When orthorhombic Sr2As3 (strontium arsenide) (space group Pnna) is calculated with r2SCAN+rVV10, the product of resistivity and electron mean free path along the least favourable axis is 307 ×10⁻¹⁶ Ω m².
When monoclinic intermetallic InGa8Al2 (space group C2/m) is calculated with DFT (r2SCAN), the product of resistivity and electron mean free path along the least favourable axis is 12.5 ×10⁻¹⁶ Ω m².
When tetragonal intermetallic BaMg2PtAl (space group P4/mmm) is calculated with DFT (r2SCAN), the product of resistivity and electron mean free path along the least favourable axis is 56.6 ×10⁻¹⁶ Ω m² and the current spin polarization is 49 %.
We ran DFT (r2SCAN) on orthorhombic intermetallic RhAgZn6 (space group Pmm2) and found that its product of resistivity and electron mean free path along the least favourable axis is 16.4 ×10⁻¹⁶ Ω m².
We ran DFT (r2SCAN) on monoclinic intermetallic La3Co2Ga4 (space group C2/m) and found that its product of resistivity and electron mean free path along the least favourable axis is 37.1 ×10⁻¹⁶ Ω m².
When orthorhombic intermetallic CaIrZnAl (space group Cmc2_1) is calculated with DFT (r2SCAN), the product of resistivity and electron mean free path along the least favourable axis is 54.3 ×10⁻¹⁶ Ω m².
When monoclinic PdSnSe4 (palladium tin selenide) (space group P2/m) is calculated with r2SCAN+rVV10, the product of resistivity and electron mean free path along the least favourable axis is 266 ×10⁻¹⁶ Ω m².
When tetragonal Y2Ni3IrGe4 (yttrium nickel iridium germanide) (space group P-4m2) is calculated with DFT (r2SCAN), the product of resistivity and electron mean free path along the least favourable axis is 27.3 ×10⁻¹⁶ Ω m².
We ran DFT (r2SCAN) on ScSe (space group P63/mmc) and found that its product of resistivity and electron mean free path along the least favourable axis is 44.4 ×10⁻¹⁶ Ω m².
We ran r2SCAN+rVV10 on monoclinic CuTlSbTe3 (space group P2_1/m) and found that its product of resistivity and electron mean free path along the least favourable axis is 108 ×10⁻¹⁶ Ω m².
When monoclinic intermetallic YPd8In2 (space group C2/m) is calculated with DFT (r2SCAN), the product of resistivity and electron mean free path along the least favourable axis is 19.1 ×10⁻¹⁶ Ω m².
When orthorhombic intermetallic Ca2PdIn3 (space group Pmm2) is calculated with DFT (r2SCAN), the product of resistivity and electron mean free path along the least favourable axis is 29.2 ×10⁻¹⁶ Ω m².
When orthorhombic Ca2Co5C4 (calcium cobalt carbide) (space group Fmmm) is calculated with DFT (r2SCAN), the product of resistivity and electron mean free path along the least favourable axis is 27.2 ×10⁻¹⁶ Ω m² and the current spin polarization is 7 %.
When HfTi4Ta3N8 (space group R-3m) is calculated with DFT (r2SCAN), the product of resistivity and electron mean free path along the least favourable axis is 6.72 ×10⁻¹⁶ Ω m².
We ran DFT (r2SCAN) on monoclinic CoFeSe4 (cobalt iron selenide) (space group P2_1/c) and found that its product of resistivity and electron mean free path along the least favourable axis is 108 ×10⁻¹⁶ Ω m² and its current spin polarization is 92 %.
We ran DFT (r2SCAN) on tetragonal intermetallic TaSn2 (space group I4/mcm) and found that its product of resistivity and electron mean free path along the least favourable axis is 12.9 ×10⁻¹⁶ Ω m².
We ran DFT (r2SCAN) on orthorhombic intermetallic ScNi (space group Pnma) and found that its product of resistivity and electron mean free path along the least favourable axis is 20.4 ×10⁻¹⁶ Ω m².
When orthorhombic Sr3Rh4Ge4 (strontium rhodium germanide) (space group Immm) is calculated with DFT (r2SCAN), the product of resistivity and electron mean free path along the least favourable axis is 45.2 ×10⁻¹⁶ Ω m².
When tetragonal ordered Hf0.8Zr0.2Zn (space group P4/mmm) is calculated with DFT (r2SCAN), the product of resistivity and electron mean free path along the least favourable axis is 40.8 ×10⁻¹⁶ Ω m².
When orthorhombic intermetallic Mn2CoSn (space group Imm2) is calculated with DFT (r2SCAN), the product of resistivity and electron mean free path along the least favourable axis is 55.7 ×10⁻¹⁶ Ω m².
When monoclinic Bi3TeSe3 (space group P2_1/m) is calculated with r2SCAN+rVV10, the product of resistivity and electron mean free path along the least favourable axis is 210 ×10⁻¹⁶ Ω m².
When orthorhombic intermetallic Ba2Pd5Ag5 (space group Pmmm) is calculated with DFT (r2SCAN), the product of resistivity and electron mean free path along the least favourable axis is 32.0 ×10⁻¹⁶ Ω m².
When tetragonal MgNi9Sb2 (magnesium nickel antimonide) (space group P4/mmm) is calculated with DFT (r2SCAN), the product of resistivity and electron mean free path along the least favourable axis is 88.1 ×10⁻¹⁶ Ω m² and the current spin polarization is 32 %.
We ran DFT (r2SCAN) on monoclinic Mg8Sn2Si (magnesium tin silicide) (space group C2/m) and found that its product of resistivity and electron mean free path along the least favourable axis is 31.6 ×10⁻¹⁶ Ω m².